crystal	symmetry	system	measured	method	result
TaTiAlO6	P4_2nm	point defect Va(Al)^{×}, 36 atoms/cell	-	mBJ	calculated width of the largest electronic gap close to EF 1.958 eV; calculated ε(lowest unoccupied) − ε(highest occupied) 0.203 eV
cinnabar-type CdTe	-	point defect Ca(Cd), 16.7% Ca-doped	undoped CdTe (F-43m): band gap 1.49 eV (300 K)	r²SCAN0	calculated width of the largest electronic gap close to EF 2.145 eV; calculated ε(lowest unoccupied) − ε(highest occupied) 2.145 eV
Cd3HgTe4	I-42m	Sb substituting for Cd (site 2 of 2), 1 in 15	Cd0.75Hg0.25Te (alloy, F-43m): optical gap 1.15 eV (film, electrodeposited as x = 0.72, annealed at 300 C with Hg loss, optical absorption)	HSE06 hybrid DFT	calculated width of the largest electronic gap close to EF 1.074 eV; calculated ε(lowest unoccupied) − ε(highest occupied) 0.000 eV
SrHOI	P6_3mc	point defect I(i)^{×}, 32 atoms/cell	-	DD-RSH-CAM	calculated width of the largest electronic gap close to EF 3.332 eV; calculated ε(lowest unoccupied) − ε(highest occupied) 2.589 eV; total spin magnetic moment of the cell 1 Bohr magnetons; largest local magnetic moment (spin contribution) 0.390 Bohr magnetons
AlGa3N2P2	P1	-	-	HSE06 hybrid DFT	calculated width of the largest electronic gap close to EF 0.205 eV; calculated ε(lowest unoccupied) − ε(highest occupied) 0.205 eV
CaHOAt	C2/m	point defect Se(At), 1/8 substitution	-	HSE06 hybrid DFT	calculated width of the largest electronic gap close to EF 2.554 eV; calculated ε(lowest unoccupied) − ε(highest occupied) 0.000 eV
TlBa2KI6	R3	-	-	WC	calculated width of the largest electronic gap close to EF 3.881 eV; calculated ε(lowest unoccupied) − ε(highest occupied) 3.881 eV
BiYMg2O6	R3	point defect Sn(Bi), 1/4 substitution	-	HSE06 hybrid DFT	calculated width of the largest electronic gap close to EF 2.733 eV; calculated ε(lowest unoccupied) − ε(highest occupied) 0.335 eV; total spin magnetic moment of the cell 1 Bohr magnetons; largest local magnetic moment (spin contribution) 0.259 Bohr magnetons